DFT results

Within r2SCAN+rVV10 with HSE06 band edges, a N substitutional on O in C11H10O3 [P2_1, No. 4] (site 2a at 0.21 1.0 0.91, in equilibrium with the phases into which the crystal would decompose) is found to have a formation energy with Fermi level at valence band top (charge +1) of 2.66 eV, a formation energy with Fermi level at valence band top (charge 0) of 2.03 eV and a formation energy with Fermi level at valence band top (charge -1) of 3.67 eV. Within r²SCAN, the Y-Pt-In compound YPtIn [P-62m, No. 189] is found to have a mean phonon frequency (Y) of 128 cm-1, a mean phonon frequency (Pt) of 88 cm-1 and a mean phonon frequency (In) of 122 cm-1. Within PET-OMAD-S (machine-learned potential), indium aluminum phosphide (InAl2P3) [I-4m2, No. 119] (at 8 GPa) is found to have a mean lattice thermal conductivity at 300 K of 17.90 W/(m K), a lattice thermal conductivity across the c axis at 300 K of 21.31 W/(m K) and a mean lattice thermal conductivity at 300 K with a single isotope of each element of 17.92 W/(m K). Al6PAs2Sb3 [P3m1, No. 156] (-0.75% biaxial strain in the (0001) plane) was studied in GGA-PBEsol, where its lowest optical phonon at the zone centre (negative if imaginary) equals 33.63 cm⁻¹, its mean lattice thermal conductivity at 300 K equals 17.64 W/(m K), its lattice thermal conductivity across the c axis at 300 K equals 21.03 W/(m K) and its mean lattice thermal conductivity at 300 K with a single isotope of each element equals 17.79 W/(m K). Sc5SbTe4 [I4/m, No. 87] was studied in r2SCAN+rVV10, where its absorption of a small sphere in water (400 to 700 nm) equals 14 μm²/μm³ and its absorption of a small sphere in water (700 to 1350 nm) equals 19 μm²/μm³. Within r²SCAN, the Mg-Ti-Ni compound Mg3TiNi2 [Fd-3m, No. 227] is found to have a volume of 16.1 Å³ per atom. Pb3Ge4S3Se4 [R3m, No. 160] was studied in SevenNet-l3i5 (machine-learned potential), where its lowest optical phonon at the zone centre (negative if imaginary) equals -70.48 cm⁻¹. Within r²SCAN, Ca3MgNb2O9 [P21/c] is found to have a r2SCAN gap without the coupling of 3.95 eV. Within HSE06, a Na substitutional on Hf in monoclinic HfO2 [P2_1/c, No. 14] is found to have a transition level above valence band (+1/0) of 0.62 eV, a transition level below conduction band (+1/0) of 5.10 eV, a transition level above valence band (0/-1) of 1.45 eV, a transition level below conduction band (0/-1) of 4.27 eV, a transition level above valence band (-1/-3) of 1.57 eV and a transition level below conduction band (-1/-3) of 4.15 eV. dimorphite (As4S3) [Pnma] was studied in r2SCANh, where its elastic constant C33 equals 8.2 GPa, its elastic constant C44 equals 4.2 GPa and its elastic constant C66 equals 3.7 GPa. the Sc-Nb-Rh compound ScNbRh4 [F-43m, No. 216] was studied in GGA-PBEsol, where its Poisson's ratio (Hill average) equals 0.309, its longitudinal speed of sound in a polycrystal equals 6.039 km/s, its transverse speed of sound in a polycrystal equals 3.177 km/s and its elastic Debye temperature equals 424.0 K. Within r²SCAN, Nb4GaC2As [P-6m2] is found to have an elastic constant (C11) of 326 GPa, an elastic constant (C12) of 97.3 GPa, an elastic constant (C13) of 157 GPa, an elastic constant (C33) of 296 GPa and an elastic constant (C44) of 158 GPa.